DFT results

DFT-r2SCAN run on Cu2C3S3 [P-1], Ga substituting for C (site 1 of 3), 1 in 12 finished: substitution energy = 1.28 eV
DFT-HSE06 run on normal spinel MgAl₂O₄, point defect Cu(Mg), 1 of 8 replaced (remark: doubtful: it includes the strain energy of another functional's geometry) finished: substitution energy = 4.85 eV